{"compound": "TlIn5S8", "space_group": "C2/m", "method": "r2SCAN", "−ΔE_rxn for O₂ uptake [eV per molecule]": 4.01, "first-step O₂ uptake by mass [%]": 12.4}
{"compound": "IrPdIn2", "space_group": "Fm-3m", "system": "species: O2", "method": "r2SCAN+rVV10", "−ΔE_rxn for O₂ uptake [eV per molecule]": 5.84, "first-step O₂ uptake by mass [%]": 2.3}